[DFT (r2SCAN)] CaPd2Si2 [I4/mmm]: n(Pd 4d) per atom summed over filled states = 9.3, barycentre of the filled part of the Pd 4d band referenced to the Fermi energy = -3.95 eV, n(Si 3p) per atom summed over filled states = 3.1, barycentre of the filled part of the Si 3p band referenced to the Fermi energy = -3.47 eV
[r²SCAN+rVV10] Cs2TlAsBr6 [Fm-3m]: n(Cs 5p) per atom summed over filled states = 6.0, normalized first moment of the occupied Cs 5p projected density of states about the VBM = -8.69 eV, n(Tl 6s) per atom summed over filled states = 1.9, normalized first moment of the occupied Tl 6s projected density of states about the VBM = -4.89 eV, n(Tl 6p) per atom summed over filled states = 1.1, n(As 4s) per atom summed over filled states = 2.0
[r²SCAN+rVV10] C20H10O18Sm2 [P-1]: n(Sm 5d) per atom summed over filled states = 1.2, normalized first moment of the occupied Sm 5d projected density of states about the VBM = -4.07 eV, n(H 1s) per atom summed over filled states = 0.5, normalized first moment of the occupied H 1s projected density of states about the VBM = -6.46 eV, n(C 2p) per atom summed over filled states = 2.4, normalized first moment of the occupied C 2p projected density of states about the VBM = -5.16 eV
[DFT (r2SCAN)] SrZrPd₆ [P4/mmm]: n(Zr 4d) per atom summed over filled states = 2.7, barycentre of the filled part of the Zr 4d band referenced to the Fermi energy = -3.10 eV, n(Pd 4d) per atom summed over filled states = 9.4, barycentre of the filled part of the Pd 4d band referenced to the Fermi energy = -2.59 eV